Computed values

We ran PET-OMAD-S (machine-learned potential) on Ba2ZnMoO6 in Fm-3m and found that its GH is 57.25 GPa, its isotropic Young's modulus in the Voigt–Reuss–Hill (VRH) scheme is 150.3 GPa, its C11 is 182.9 GPa, its C12 is 108.7 GPa, its C44 is 76.58 GPa and its νH is 0.312.
We ran DFT (r2SCAN) on rhombohedral Ir2BaO6 in R3 and found that its magnetic moment is 0.00 μB/atom.
We ran DFT (r2SCAN) on tetragonal CuRh2Ti in P4/mmm and found that its ΔEf is -0.58 eV per atom.
We ran DFT (r2SCAN) on the (10-10) surface of Zr3Te4 in P63/m (slab: large) and found that its meta-GGA (r2SCAN) adsorption energy for *F is -3.45 eV.
When trigonal Cu3NiCo2(11-20) in P3m1 (3.7 Å film) is calculated with vdW-DF-cx, the magnetic moment is 0.70 μB/atom.
We ran DFT (r2SCAN) on Mn3B in Cmcm and found that its calculated Eg is 0.00 eV.
We ran DFT (r2SCAN) on trigonal RbK2GdAs2O8 in P-3m1 and found that its hole effective mass in the ab plane is 6.0 m₀ and its c-axis hole effective mass is 4.3 m₀.
We ran DFT (r2SCAN) on SmTaO4 in C2/c (remark: 4f levels left out) and found that its hull distance is 0.0 meV atom⁻¹, its density ρ is 8.51 g cm⁻³ and its ΔEf with SOC is -3.515 eV per atom. When SmTaO4 (C2/c) is measured, the density is 8.55 g/cm³ (X-ray diffraction).
We ran r2SCAN, harmonic on hexagonal PbNiPrH2 in P63/mmc and found that its r²SCAN maximum phonon frequency ω_max is 1526 cm⁻¹, its ω_min at cell-doubling q-points (r2SCAN, negative if imaginary) is 45 cm⁻¹, its ratio of upper to lower edge energy of the lowest-energy phonon gap with the r2SCAN meta-GGA (taken as 1 if gapless) is 1.34, its one-dimensional root-mean-square displacement of nickel at 0 K from r2SCAN is 0.0446 Å, its nickel phonon band centre ωav (r2SCAN) is 178 cm⁻¹ and its ⟨F⟩_Ni (r²SCAN) is 166 N/m.
When Sc4Ag3Ga in P4/mmm is calculated with DFT (r2SCAN), the bulk elastic modulus is 88 GPa.
When monoclinic PNO in Cc is calculated with DFT-PBEsol, the bulk elastic modulus is 50 GPa. In the lab, PNO (cristobalite-type, I-42d) shows a bulk modulus of 83 GPa (298 K, nonhydrostatic compression, Birch-Murnaghan fit spanning a subtle transition at 12-20 GPa, synchrotron X-ray diffraction).
When orthorhombic Pt2Ca3P3 in Cmcm is calculated with DFT (r2SCAN), the interband part of Im ε(ω) at a photon energy of 0.5 eV is 3.6, the interband part of Im ε(ω) at a photon energy of 0.75 eV is 10, the interband part of Im ε(ω) at a photon energy of 1 eV is 12, the interband part of Im ε(ω) at a photon energy of 1.25 eV is 12, the interband part of Im ε(ω) at a photon energy of 1.5 eV is 8.7 and the interband part of Im ε(ω) at a photon energy of 2 eV is 8.9.
We ran PET-OMATPES (a learned potential that was trained on r2SCAN), at its own relaxed structure and not DFT's on Re2O7 in P212121 and found that its ΔEf is -1.51 eV per atom. Experimentally, it has a formation enthalpy of -1240.1 kJ/mol (298 K).
We ran DFT (r2SCAN) on Pt16Si15As in Pm and found that its density ρ is 12.31 g cm⁻³, its energy above the convex hull of competing phases is 39 meV atom⁻¹, its cohesive energy is 5.77 eV per atom and its N(EF) is 0.24 per eV per atom.
We ran PBEsol+D3 on wurtz-kesterite ZnAg2SiS4 (+1.5% uniaxial strain along [001], other dimensions held) and found that its me* is 0.20 m₀.
We ran r2SCAN+rVV10 on glassy SnO2–Ga2O3 (88.3 mol% SnO2, 11.7 mol% Ga2O3) (remark: a learned potential made the glass) and found that its Cahill minimum lattice thermal conductivity at 300 K is 1.0 W/(m·K), its high-temperature k_min from the Cahill model is 1.1 W/(m·K), its longitudinal acoustic (LA) sound velocity vLA is 5.40 km s⁻¹ and its transverse acoustic velocity is 2.81 km s⁻¹.
We ran r2SCAN+rVV10 on LaPb3(110) grown on BAs(110), lattice match 3 and found that its shortest nearest-neighbour distance across the interface is 2.72 Å and its interface dipole Δ is -1.76 eV.
We ran DFT (r2SCAN) on TiCrMn2 in P4/mmm and found that its ΔEf is -0.08 eV per atom.
We ran DFT-PBEsol on orthorhombic CoCa2O3 in Immm (on the lattice of Ca2MnO3) and found that its average DOS within approximately ±0.4 eV of the Fermi level is 0.676 states/eV per atom and its maximum local spin moment is 2.474 Bohr magnetons.
When tetragonal ordered Mg0.25Zn0.75S in P-4m2 is calculated with DFT-PBEsol, the ΔEf is -0.97 eV per atom.
When a disordered solid solution of SnS0.5Te0.5 in Pnma is calculated with hybrid DFT (HSE06), the calculated Eg^SOC is 1.02 eV and the calculated minimum vertical gap between the valence and conduction bands is 1.39 eV.
We ran DFT (LDA) on tetragonal Zn2CdBeS4 in I-42m and found that its mean atomic volume is 18.4 A^3/atom.
We ran DFT (r2SCAN) on orthorhombic SnZnCaO4 in Imma and found that its number of electrons in occupied 2p states per O atom is 5.2 and its centroid of the occupied O 2p PDOS (E_VBM = 0) is -2.47 eV.
When cubic SnPdRhZr in F-43m is calculated with DFT (r2SCAN), the unscreened free-electron (Drude) plasma energy is 3.65 eV, the lowest plasmon energy is 14.38 eV, the solar absorptance of an opaque sample is 51 %, the light transmittance τv of a 10 nm layer is 25 % and the mean imaginary dielectric constant ε₂ due to interband transitions at wavelengths of 800 to 2500 nm is 25.